Computed values

Compound	Space group	Method	Result
A-site-ordered perovskite Mn4Cu3TmO12	-	r2SCAN+U	Cu site magnetic moment without 4f moments -0.64 μ_B; Mn site magnetic moment without 4f moments 2.87 μ_B; O site magnetic moment without 4f moments -0.10 μ_B
Th2Zn17-type Pr2Fe17	R-3m	DFT-r2SCAN	Pr site magnetic moment without 4f moments -0.35 μ_B
Ho6FeBi2	P-62m	r2SCAN+rVV10	Fe site magnetic moment without 4f moments 2.57 μ_B